Simulation summary

Within r²SCAN+rVV10, UGa₂BaCl₈ (space group No. 47) is found to have a density of states effective mass for electrons of 7.6 m_e, an electron effective density of states (Nc) at 300 K of 5.3e+20 cm^-3, an energy offset of the next same-spin conduction band of 0.00 eV, an energy distance to the bottom of the conduction band of opposite spin of 0.96 eV, an effective mass of holes of 1.7 m_e and a m_dh* of 1.1 m_e.
Within r²SCAN+rVV10, C₉H₁₀N₄S₂ (space group No. 2) is found to have a density of states effective mass for electrons of 4.7 m_e, an electron effective density of states (Nc) at 300 K of 2.5e+20 cm^-3, a ΔE to next CB of 0.06 eV, an effective mass of holes of 4.2 m_e, a m_dh* of 4.9 m_e and an effective density of states for holes at T = 300 K of 2.7e+20 cm^-3.
VAgCaO₄ (space group No. 62) was studied in r2SCAN, where its density of states effective mass for electrons equals 2.5 m_e, its electron effective density of states (Nc) at 300 K equals 9.9e+19 cm^-3, its ΔE to next CB equals 0.00 eV, its effective mass of holes equals 1.9 m_e, its m_dh* equals 4.1 m_e and its effective density of states for holes at T = 300 K equals 2.1e+20 cm^-3.
Within r²SCAN+rVV10, CdSbO2F (space group P21/m) is found to have a density of states effective mass for electrons of 2.2 m_e, an electron effective density of states (Nc) at 300 K of 8.3e+19 cm^-3, a ΔE to next CB of 1.11 eV, an effective mass of holes of 0.97 m_e, a m_dh* of 0.96 m_e and an effective density of states for holes at T = 300 K of 2.3e+19 cm^-3.
Ba2Ti6O11N2 (space group Cm) was studied in r2SCAN, where its density of states effective mass for electrons equals 5.1 m_e, its electron effective density of states (Nc) at 300 K equals 2.9e+20 cm^-3, its ΔE to next CB equals 0.28 eV, its effective mass of holes equals 4.1 m_e, its m_dh* equals 7.9 m_e and its effective density of states for holes at T = 300 K equals 5.6e+20 cm^-3.
Within r2SCAN, UTlO₃F (space group No. 11) is found to have a density of states effective mass for electrons of 28 m_e, an electron effective density of states (Nc) at 300 K of 3.8e+21 cm^-3, a ΔE to next CB of 0.00 eV, an effective mass of holes of 6.3 m_e, a m_dh* of 6.6 m_e and an effective density of states for holes at T = 300 K of 4.3e+20 cm^-3.
Within r2SCAN, SrN₂O₆ (space group No. 205) is found to have a density of states effective mass for electrons of 24 m_e, an electron effective density of states (Nc) at 300 K of 3e+21 cm^-3, a ΔE to next CB of 0.00 eV, an effective mass of holes of 11 m_e, a m_dh* of 18 m_e and an effective density of states for holes at T = 300 K of 2e+21 cm^-3.
Within r²SCAN+U+rVV10, VAgCl₅ (space group No. 15) is found to have a density of states effective mass for electrons of 2.9 m_e, an electron effective density of states (Nc) at 300 K of 1.3e+20 cm^-3, an energy offset of the next same-spin conduction band of 0.05 eV, an energy distance to the bottom of the conduction band of opposite spin of 0.94 eV, an effective mass of holes of 2.0 m_e and a m_dh* of 3.3 m_e.
C13H11Cl2N2Sb (space group P21/m) was studied in r²SCAN+rVV10, where its density of states effective mass for electrons equals 3.9 m_e, its electron effective density of states (Nc) at 300 K equals 1.9e+20 cm^-3, its ΔE to next CB equals 0.02 eV, its effective mass of holes equals 7.7 m_e, its m_dh* equals 8.9 m_e and its effective density of states for holes at T = 300 K equals 6.7e+20 cm^-3.
K3YTa2O8 (space group P-3m1) was studied in r2SCAN, where its density of states effective mass for electrons equals 0.54 m_e, its electron effective density of states (Nc) at 300 K equals 1e+19 cm^-3, its ΔE to next CB equals 0.22 eV, its effective mass of holes equals 4.4 m_e, its m_dh* equals 9.4 m_e and its effective density of states for holes at T = 300 K equals 7.2e+20 cm^-3.
PmKCs₂Cl₆ (space group No. 14) was studied in r²SCAN+rVV10, where its density of states effective mass for electrons equals 3.7 m_e, its electron effective density of states (Nc) at 300 K equals 1.8e+20 cm^-3, its ΔE to next CB equals 0.00 eV, its effective mass of holes equals 19 m_e, its m_dh* equals 19 m_e and its effective density of states for holes at T = 300 K equals 2.1e+21 cm^-3.
Within r2SCAN, AgS₂ (space group No. 9) is found to have a density of states effective mass for electrons of 0.65 m_e, an electron effective density of states (Nc) at 300 K of 1.3e+19 cm^-3, a ΔE to next CB of 0.29 eV, an effective mass of holes of 1.4 m_e, a m_dh* of 2.5 m_e and an effective density of states for holes at T = 300 K of 1e+20 cm^-3.
Within r²SCAN+U, Ba2Fe2Ti4O13 (space group C2/m) is found to have a density of states effective mass for electrons of 14 m_e, an electron effective density of states (Nc) at 300 K of 1.3e+21 cm^-3, an energy offset of the next same-spin conduction band of 0.00 eV, an effective mass of holes of 5.1 m_e, a m_dh* of 8.7 m_e and an effective density of states for holes at T = 300 K of 6.4e+20 cm^-3.
UTa2OS6Cl6 (space group P-1) was studied in r²SCAN+rVV10, where its density of states effective mass for electrons equals 6.3 m_e, its electron effective density of states (Nc) at 300 K equals 4e+20 cm^-3, its energy offset of the next same-spin conduction band equals 0.07 eV, its energy distance to the bottom of the conduction band of opposite spin equals 0.75 eV, its m_dh* equals 11 m_e and its effective density of states for holes at T = 300 K equals 8.6e+20 cm^-3.
MoScF₆ (space group No. 225) was studied in r²SCAN+U, where its density of states effective mass for electrons equals 3.3 m_e, its electron effective density of states (Nc) at 300 K equals 1.5e+20 cm^-3, its energy offset of the next same-spin conduction band equals 0.17 eV, its effective mass of holes equals 6.2 m_e, its m_dh* equals 7.8 m_e and its effective density of states for holes at T = 300 K equals 5.5e+20 cm^-3.
Within r²SCAN+rVV10, PaPbLi₂Br₈ (space group No. 2) is found to have a density of states effective mass for electrons of 10 m_e, an electron effective density of states (Nc) at 300 K of 8e+20 cm^-3, an energy offset of the next same-spin conduction band of 0.02 eV, an energy distance to the bottom of the conduction band of opposite spin of 0.34 eV, a m_dh* of 19 m_e and an effective density of states for holes at T = 300 K of 2.1e+21 cm^-3.
C₃H₅N₇O₂ (space group No. 9) was studied in r²SCAN+rVV10, where its density of states effective mass for electrons equals 6.3 m_e, its electron effective density of states (Nc) at 300 K equals 4e+20 cm^-3, its ΔE to next CB equals 0.00 eV, its effective mass of holes equals 8.6 m_e, its m_dh* equals 10 m_e and its effective density of states for holes at T = 300 K equals 8.1e+20 cm^-3.
Cs2Nb3O5Cl7 (space group C2/c) was studied in r²SCAN+rVV10, where its density of states effective mass for electrons equals 9.8 m_e, its electron effective density of states (Nc) at 300 K equals 7.7e+20 cm^-3, its ΔE to next CB equals 0.00 eV, its effective mass of holes equals 6.5 m_e, its m_dh* equals 7.1 m_e and its effective density of states for holes at T = 300 K equals 4.7e+20 cm^-3.
Within r2SCAN, rhombohedral NaAsF₆ is found to have a density of states effective mass for electrons of 0.96 m_e, an electron effective density of states (Nc) at 300 K of 2.4e+19 cm^-3, a ΔE to next CB of 4.62 eV and a valence-band separation E_v1 − E_v2 of 0.00 eV.
Cu4Mg2V6O21 (space group P1) was studied in r2SCAN, where its density of states effective mass for electrons equals 3.8 m_e, its electron effective density of states (Nc) at 300 K equals 1.8e+20 cm^-3, its energy offset of the next same-spin conduction band equals 0.06 eV, its energy distance to the bottom of the conduction band of opposite spin equals 0.13 eV, its effective mass of holes equals 24 m_e and its m_dh* equals 6.6 m_e.
ZnAgTlF₆ (space group No. 163) was studied in r2SCAN, where its density of states effective mass for electrons equals 0.57 m_e, its electron effective density of states (Nc) at 300 K equals 1.1e+19 cm^-3, its ΔE to next CB equals 0.89 eV, its effective mass of holes equals 5.1 m_e, its m_dh* equals 16 m_e and its effective density of states for holes at T = 300 K equals 1.7e+21 cm^-3.
Within r2SCAN, rossite CaV₂O₆·4H₂O is found to have a density of states effective mass for electrons of 14 m_e, an electron effective density of states (Nc) at 300 K of 1.3e+21 cm^-3, a ΔE to next CB of 0.00 eV, an effective mass of holes of 3.8 m_e, a m_dh* of 6.9 m_e and an effective density of states for holes at T = 300 K of 4.6e+20 cm^-3.
Within r²SCAN+U, TiLaSiO₅ (space group No. 15) is found to have a density of states effective mass for electrons of 3.1 m_e, an electron effective density of states (Nc) at 300 K of 1.3e+20 cm^-3, an energy offset of the next same-spin conduction band of 0.00 eV, a m_dh* of 39 m_e, an effective density of states for holes at T = 300 K of 6.1e+21 cm^-3 and a spacing between the uppermost valence band and the next one of like spin of 0.00 eV.
Ga₂CdCl₄ (space group No. 55) was studied in r²SCAN+rVV10, where its density of states effective mass for electrons equals 1.7 m_e, its electron effective density of states (Nc) at 300 K equals 5.5e+19 cm^-3, its ΔE to next CB equals 0.00 eV, its effective mass of holes equals 1.3 m_e, its m_dh* equals 2.0 m_e and its effective density of states for holes at T = 300 K equals 7.1e+19 cm^-3.
Within r2SCAN, Sn₂TiCa₂O₈ (space group No. 12) is found to have a density of states effective mass for electrons of 0.80 m_e, an electron effective density of states (Nc) at 300 K of 1.8e+19 cm^-3, a ΔE to next CB of 0.70 eV, an effective mass of holes of 3.1 m_e, a m_dh* of 6.0 m_e and an effective density of states for holes at T = 300 K of 3.7e+20 cm^-3.
PaICl₆ (space group No. 2) was studied in r²SCAN+rVV10, where its density of states effective mass for electrons equals 11 m_e, its electron effective density of states (Nc) at 300 K equals 8.5e+20 cm^-3, its ΔE to next CB equals 0.07 eV, its effective mass of holes equals 4.8 m_e, its m_dh* equals 5.4 m_e and its effective density of states for holes at T = 300 K equals 3.1e+20 cm^-3.
Within r²SCAN+rVV10, C₃H₄BN₂Cl₃ (space group No. 2) is found to have a density of states effective mass for electrons of 2.9 m_e, an electron effective density of states (Nc) at 300 K of 1.3e+20 cm^-3, a ΔE to next CB of 0.11 eV, an effective mass of holes of 4.1 m_e, a m_dh* of 4.7 m_e and an effective density of states for holes at T = 300 K of 2.6e+20 cm^-3.
Within r²SCAN+rVV10, KTlCu2Cl4 (space group I222) is found to have a density of states effective mass for electrons of 3.7 m_e, an electron effective density of states (Nc) at 300 K of 1.8e+20 cm^-3, a ΔE to next CB of 1.05 eV, an effective mass of holes of 1.7 m_e, a m_dh* of 1.7 m_e and an effective density of states for holes at T = 300 K of 5.4e+19 cm^-3.
AgMnF6 (space group P-1) was studied in r²SCAN+U, where its density of states effective mass for electrons equals 2.8 m_e, its electron effective density of states (Nc) at 300 K equals 1.2e+20 cm^-3, its energy offset of the next same-spin conduction band equals 2.15 eV, its energy distance to the bottom of the conduction band of opposite spin equals 2.69 eV, its effective mass of holes equals 12 m_e and its m_dh* equals 6.9 m_e.
Within r²SCAN+U+rVV10, VK₄Cl₆ (space group No. 128) is found to have a density of states effective mass for electrons of 15 m_e, an electron effective density of states (Nc) at 300 K of 1.5e+21 cm^-3, an energy offset of the next same-spin conduction band of 0.07 eV, a m_dh* of 24 m_e, an effective density of states for holes at T = 300 K of 3e+21 cm^-3 and a spacing between the uppermost valence band and the next one of like spin of 0.00 eV.
PuRb₂I₄Cl₂ (space group No. 2) was studied in r²SCAN+rVV10, where its density of states effective mass for electrons equals 12 m_e, its electron effective density of states (Nc) at 300 K equals 1.1e+21 cm^-3, its energy offset of the next same-spin conduction band equals 0.16 eV, its effective mass of holes equals 2.4 m_e, its m_dh* equals 2.8 m_e and its effective density of states for holes at T = 300 K equals 1.1e+20 cm^-3.
Within r2SCAN, ScY₂N₃ (space group No. 164) is found to have a density of states effective mass for electrons of 0.68 m_e, an electron effective density of states (Nc) at 300 K of 1.4e+19 cm^-3, a ΔE to next CB of 3.12 eV, an effective mass of holes of 0.53 m_e, a m_dh* of 0.70 m_e and an effective density of states for holes at T = 300 K of 1.5e+19 cm^-3.